formula	symmetry	system	functional	remark	result
Ruddlesden-Popper HfSr2O4	-	F_O center, site 4e, (x, y, z) = (0, 0, 0.16), μ limit with the lowest defect E_form	r²SCAN with HSE06 band edges	The perfect crystal gains by a distortion that a defect or a carrier set off in another calculation, so it is probably unstable at 0 K, and these numbers are for the undistorted form	E_f(q = +1, EF = E_VBM) -3.93 eV; E_f(q = 0, EF = E_VBM) 0.98 eV; E_f(q = -1, EF = E_VBM) 5.42 eV
monoclinic Al1 In1 Te3	Cc	Dy-for-In substitution, under the most favorable growth conditions for the defect	r²SCAN+rVV10 with HSE06 band edges	-	E_f(q = 0, EF = E_VBM) 1.36 eV; E_f(q = -1, EF = E_VBM) 2.97 eV; E_f(q = -2, EF = E_VBM) 4.09 eV; E_f(q = -3, EF = E_VBM) 5.92 eV; E_f(q = -4, EF = E_VBM) 7.90 eV
Sr2TiO3F2	P4/nmm	O on F's site, site 2c at 0.25 0.25 0.56, in the growth that favours it most	r²SCAN with HSE06 band edges	further charges may be stable	E_f(q = 0, EF = E_VBM) 0.90 eV; E_f(q = -1, EF = E_VBM) 1.82 eV
C-type lanthanum oxide	-	H_i center, Δμ at the growth limit of lowest defect ΔHf	r²SCAN with HSE06 band edges	further charges may be stable	E_f(q = +1, EF = E_VBM) -1.91 eV; E_f(q = -1, EF = E_VBM) 4.01 eV
beryllium oxide (BeO)	P42/mnm	Co_Be center, Δμ at the growth limit of lowest defect ΔHf	r²SCAN with HSE06 band edges	-	E_f(q = -3, EF = E_VBM) 24.58 eV
indium gallium zinc oxide (ZnInGaO4)	R3m	Cd_In center, Δμ at the growth limit of lowest defect ΔHf	r²SCAN with HSE06 band edges	further charges may be stable	E_f(q = +1, EF = E_VBM) 2.68 eV; E_f(q = -1, EF = E_VBM) 2.83 eV
Ba3Sb2O	Pbam	C_O center, Δμ at the growth limit of lowest defect ΔHf	r²SCAN+rVV10 with HSE06 band edges	further charges may be stable	E_f(q = -1, EF = E_VBM) 4.95 eV; E_f(q = -2, EF = E_VBM) 6.55 eV
AlGaZnO4	Imma	Al_Ga center, Δμ at the growth limit of lowest defect ΔHf	r²SCAN with HSE06 band edges	Its formation energy is below zero at every Fermi level, so either the crystal takes up this defect in bulk, or a competing phase that would limit it isn't listed	E_f(q = 0, EF = E_VBM) -0.13 eV
La2ZnPdO6	P21/c	Al on Zn's site, in equilibrium with the phases into which the crystal would decompose	r²SCAN with HSE06 band edges	further charges may be stable	E_f(q = +1, EF = E_VBM) -1.05 eV
rock salt rubidium hydride	Fm-3m	H_i center, in equilibrium with the host's decomposition products	r²SCAN+rVV10 with HSE06 band edges	-	E_f(q = +1, EF = E_VBM) -0.86 eV; E_f(q = 0, EF = E_VBM) 1.89 eV; E_f(q = -1, EF = E_VBM) 4.42 eV
orthorhombic barium carbonate	Pnma	F_O center, Wyckoff 8d, x = 0.08, y = 0.04, z = 0.82, optimal growth conditions for forming this defect	r²SCAN with HSE06 band edges	-	E_f(q = +1, EF = E_VBM) -1.05 eV; E_f(q = 0, EF = E_VBM) 2.32 eV; E_f(q = -1, EF = E_VBM) 6.01 eV
BaB2Se4	Cccm	N_Se center, 8l site at (0.25, 0.89, 0), under the defect's most favorable growth conditions	r²SCAN+rVV10 with HSE06 band edges	-	E_f(q = +1, EF = E_VBM) 3.06 eV; E_f(q = 0, EF = E_VBM) 3.31 eV; E_f(q = -1, EF = E_VBM) 4.27 eV
Al2CuAgS4	I-42m	H_i center, Δμ at the growth limit of lowest defect ΔHf	r²SCAN with HSE06 band edges	-	E_f(q = +1, EF = E_VBM) 0.76 eV; E_f(q = -1, EF = E_VBM) 3.19 eV
BeAg2SiS4	I-4	N_S center, Δμ at the growth limit of lowest defect ΔHf	r²SCAN with HSE06 band edges	further charges may be stable	E_f(q = 0, EF = E_VBM) 2.74 eV; E_f(q = -1, EF = E_VBM) 3.36 eV
ZnMg2Se2S	Cmc21	N_S center, Δμ at the growth limit of lowest defect ΔHf	r²SCAN with HSE06 band edges	further charges may be stable	E_f(q = +3, EF = E_VBM) 3.05 eV; E_f(q = +2, EF = E_VBM) 2.64 eV; E_f(q = 0, EF = E_VBM) 2.46 eV; E_f(q = -1, EF = E_VBM) 3.30 eV
Ba3V2O18P4	P-1	Va_Ba center, Wyckoff position 2i (0.42, 0.79, 0.41), chemical potentials set by the decomposition products	r²SCAN with HSE06 band edges	further charges may be stable	E_f(q = +2, EF = E_VBM) 1.25 eV; E_f(q = +1, EF = E_VBM) 2.62 eV; E_f(q = 0, EF = E_VBM) 4.20 eV; E_f(q = -1, EF = E_VBM) 4.88 eV; E_f(q = -2, EF = E_VBM) 6.36 eV
sillenite-type bismuth silicon oxide	-	Vac_Si center, Δμ at the growth limit of lowest defect ΔHf	r²SCAN with HSE06 band edges	further charges may be stable	E_f(q = +2, EF = E_VBM) 2.15 eV; E_f(q = +1, EF = E_VBM) 2.44 eV; E_f(q = 0, EF = E_VBM) 3.75 eV; E_f(q = -1, EF = E_VBM) 5.01 eV; E_f(q = -2, EF = E_VBM) 6.84 eV; E_f(q = -4, EF = E_VBM) 8.80 eV
Zn4KP3	R-3m	Vac_Zn center, growth environment most conducive to this defect, lattice site 6c (0, 0, 0.2)	r²SCAN with HSE06 band edges	-	E_f(q = +2, EF = E_VBM) 1.29 eV; E_f(q = 0, EF = E_VBM) 0.79 eV; E_f(q = -2, EF = E_VBM) 1.39 eV
AlIn3As4	P-43m	Mg_In center, Δμ at the growth limit of lowest defect ΔHf	r²SCAN+rVV10 with HSE06 band edges	-	E_f(q = 0, EF = E_VBM) 0.94 eV; E_f(q = -1, EF = E_VBM) 0.98 eV
CuPt-ordered AlGaAs2	R3m	As_i center, Δμ at the growth limit of lowest defect ΔHf	r²SCAN with HSE06 band edges	further charges may be stable	E_f(q = +3, EF = E_VBM) 3.09 eV; E_f(q = +2, EF = E_VBM) 3.25 eV; E_f(q = +1, EF = E_VBM) 3.26 eV; E_f(q = 0, EF = E_VBM) 3.69 eV; E_f(q = -1, EF = E_VBM) 4.52 eV
Ta2Sb2S7	Imm2	Se_S center, Wyckoff 4d, x = 0, y = 0.31, z = 0.18, most favourable chemical potentials for this defect	r²SCAN+rVV10 with HSE06 band edges	-	E_f(q = +2, EF = E_VBM) 0.43 eV; E_f(q = +1, EF = E_VBM) 0.24 eV; E_f(q = 0, EF = E_VBM) 0.15 eV
SnSr2	Pnma	Li_i center, Δμ at the growth limit of lowest defect ΔHf	r²SCAN with HSE06 band edges	-	E_f(q = +1, EF = E_VBM) 0.20 eV; E_f(q = 0, EF = E_VBM) 0.79 eV
La2CuGaSe5	Cmc21	Mg on Cu's site, in the growth that favours it most	r²SCAN+rVV10 with HSE06 band edges	further charges may be stable	E_f(q = +1, EF = E_VBM) -0.97 eV; E_f(q = 0, EF = E_VBM) 0.42 eV
SnBi12O20	I23	Sn_Bi center, Δμ at the growth limit of lowest defect ΔHf	r²SCAN with HSE06 band edges	-	E_f(q = 0, EF = E_VBM) 1.91 eV; E_f(q = -1, EF = E_VBM) 3.75 eV